DFT results

Ba3Mg4Pd4 (space group Immm) was studied in DFT (r2SCAN), where its zz component of the Mg electric-field-gradient tensor in its principal axis system equals 0.40 ×10²¹ V/m², its electric field gradient asymmetry η at the magnesium nucleus equals 0.86, its size of the Mg NMR quadrupolar coupling CQ equals 1.91 MHz and its highest pure quadrupole resonance frequency of magnesium equals 0.516 MHz.
orthorhombic CoNi3P2 (space group Ibam, no. 72) was studied in DFT (r2SCAN), where its net spin moment equals 0.00 μ_B/atom.